{"formula": "Bi2Au3KCs2", "sg": "R-3m", "xc": "r²SCAN+rVV10", "E_hull [meV atom⁻¹]": 58, "energy of cohesion [eV atom⁻¹]": 2.76, "mass per unit volume [g/cm3]": 7.65, "spin-orbit-corrected formation energy per atom [eV atom⁻¹]": -0.350}